CuNbO3 (space group C2/m), holes | HSE06+SOC (remark: The holes are so heavy that they may hop rather than move in bands, which the calculation assumes) | Seebeck coefficient at 900 K (doping 1e+18 per cm³) 844 μV/K | Seebeck coefficient at 900 K (doping 1e+19 per cm³) 645 μV/K | Seebeck coefficient at 900 K (doping 1e+20 per cm³) 446 μV/K | Seebeck coefficient at 900 K (doping 1e+21 per cm³) 246 μV/K
orthorhombic Y4Sb3Te (space group Pmmm) | r²SCAN | resistivity rise at 300 K 0.36 % per K | resistivity at 77 K 3.4 μΩ cm | resistivity of 8nm wire along best of three axes at 300 K 40 μΩ cm | current weighted mean free path at 300 K 15 nm | Drude lifetime at 300 K 20 fs | electronic thermal conductivity by Wiedemann Franz at 300 K 36 W/(m K)
CuC10N2H6I4Br2 (space group P-1) | r²SCAN+rVV10 | elastic constant (C24) 2.9 GPa | elastic constant (C25) -0.2 GPa | elastic constant (C26) -0.7 GPa | elastic constant (C34) 2.7 GPa | elastic constant (C35) -5.5 GPa | elastic constant (C36) -3.6 GPa
monoclinic Fr3Rb2IO6 (space group C2/m) | r²SCAN | electron density of states mass 0.34 m_e | effective density of conduction states at 300 K 5e+18 per cm³ | distance to the next conduction band 2.48 eV | hole mass 6.0 m_e | hole density of states mass 15 m_e | effective density of valence states at 300 K 1.5e+21 per cm³
trigonal HfPt3S8 (space group P-3m1) | rVV10 | lowest optical phonon at the zone centre (negative if imaginary) 21.82 cm⁻¹
Li3Nb7O19 (space group P63/m) | r²SCAN | electrons per atom (filled shells, Nb 4d) 2.4 | band centre from the valence band top (filled shells, Nb 4d) -3.85 eV | electrons per atom (filled shells, O 2p) 4.9 | band centre from the valence band top (filled shells, O 2p) -2.41 eV
monoclinic MoSn4S10 (space group C2/m), 2D sheet, layer count 2 | r²SCAN+rVV10 | calculated band gap 0.00 eV
rhombohedral Ti3S3Se2Te (space group R3), external pressure of 2 GPa | r²SCAN+D3(BJ) | lattice constant a 6.007 Å | lattice constant c 17.64 Å | density 4.748 g/cm³ | mean distance to the nearest neighbour 2.462 Å | shortest distance from Se to its first shell of neighbours 2.553 Å | longest distance from Se to its first shell of neighbours 2.553 Å
tetragonal Sr2Ag4Zn3Sn (space group P-4m2) | r²SCAN | field gradient Vzz (Sr) -1.43 ×10²¹ V/m² | field gradient's asymmetry (Sr) 0.96 | quadrupole coupling size (Sr) 10.5 MHz | highest NQR line (Sr) 1.62 MHz | field gradient Vzz (Sn) -11.4 ×10²¹ V/m² | field gradient's asymmetry (Sn) 0.00
rhombohedral Bi6NpO12 (space group R-3) | r²SCAN shifted to the HSE06 gap | refractive index at long wavelengths 2.31 | electronic permittivity 5.35 | refractive index at 589 nm 2.41 | birefringence at long wavelengths 0.043 | birefringence at 589 nm 0.051 | Abbe number 18
spinel MgRh2O4 (space group Fd-3m) | r²SCAN | electron density of states mass 2.2 m_e | effective density of conduction states at 300 K 8e+19 per cm³ | distance to the next conduction band 0.00 eV | hole mass 4.5 m_e | hole density of states mass 11 m_e | effective density of valence states at 300 K 9.7e+20 per cm³
monoclinic MnFe6Al3 (space group P2_1/m) | r²SCAN (remark: metallic, and in good metals electrons carry most of the heat) | bulk over shear modulus 1.97 | longitudinal sound speed 5.94 km/s | transverse sound speed 3.27 km/s | mean sound speed 3.65 km/s | Debye temperature 467 K | minimum lattice thermal conductivity 1.3 W/(m K)
orthorhombic Sc4SnSbN (space group Cmcm), 121Sb Mössbauer spectrum | r²SCAN | isomer shift against InSb (Sb) 1.78 mm/s | quadrupole coupling (Sb) 1.51 mm/s | field gradient Vzz (Sb) -3.43 ×10²¹ V/m² | field gradient's asymmetry (Sb) 0.06
cubic Zn3MnSe4 (space group P-43m) | r²SCAN shifted to the HSE06 gap | refractive index at long wavelengths 2.45 | electronic permittivity 5.98 | refractive index at 589 nm 2.62 | onset of direct absorption at 1 per μm 2.46 eV | calculated onset above band gap 0.05 eV | onset of direct absorption at 10 per μm 3.45 eV
Ba2MgPt4In3 (space group P-4m2) | r²SCAN | width of hyperbolic range 0.00 eV | mean interband ε2 from 800 to 2500 nm 34
monoclinic K2TlAcO4 (space group P2/m) | r²SCAN shifted to the HSE06 gap | calculated onset above band gap 0.53 eV | onset of direct absorption at 10 per μm 3.53 eV | direct absorption at 589 nm 0.00 per μm | efficiency of an ideal solar cell 0.5 μm thick by direct absorption 9.7 %
monoclinic KNa3Al4Se6 (space group C2/m) | r²SCAN+rVV10 shifted to the HSE06 gap | onset of direct absorption at 1 per μm 2.93 eV | calculated onset above band gap 0.28 eV | onset of direct absorption at 10 per μm 3.50 eV | direct absorption at 589 nm 0.00 per μm | efficiency of an ideal solar cell 0.5 μm thick by direct absorption 5.0 %
ZrPdZn (space group Cmcm) | r²SCAN | shear modulus 45.4 GPa | Young's modulus 123 GPa | Poisson ratio 0.36 | density 8.44 g/cm³ | hydrostatic bulk modulus 142 GPa | universal anisotropy index 0.85
AgAsOSe (space group P21) | r²SCAN | elastic constant (C11) 48.5 GPa | elastic constant (C12) 25.7 GPa | elastic constant (C13) 22.0 GPa | elastic constant (C22) 45.0 GPa | elastic constant (C23) 12.4 GPa | elastic constant (C33) 27.1 GPa
CuYGe (space group P63mc) | GGA-PBEsol | formation energy -0.74 eV/atom
orthorhombic Ta2CSi (space group Pmc2_1) | vdW-DF3-opt2 | density of states within about 0.2 eV of the Fermi level 0.323 states/eV per atom
pseudowollastonite-type SrGeO3 (space group C2/c), electrons | HSE06+SOC | Seebeck coefficient at 900 K (doping 1e+18 per cm³) -533 μV/K | Seebeck coefficient at 900 K (doping 1e+19 per cm³) -336 μV/K | Seebeck coefficient at 900 K (doping 1e+20 per cm³) -155 μV/K
monoclinic Ta2InSe2S2 (space group Cm) | PET-OMat-S (machine-learned potential) | formation energy -0.86 eV/atom
monoclinic Ca5Sn2N6 (space group C2/m) | r²SCAN | bulk modulus 81 GPa